DFT results

With r²SCAN with the coupling to phonons, we obtain for Hf8C2O (space group C2/m) a Sommerfeld constant γ from r2SCAN of 13.02 mJ/(mol K²).
Calculations on HfZr₂Ge₂ (space group P4/mbm) with r²SCAN with the coupling to phonons yield a Sommerfeld constant γ from r2SCAN of 12.49 mJ/(mol K²).
With r²SCAN with the coupling to phonons, we obtain for YMoN₂ (space group Pnma) a Sommerfeld constant γ from r2SCAN of 0.73 mJ/(mol K²).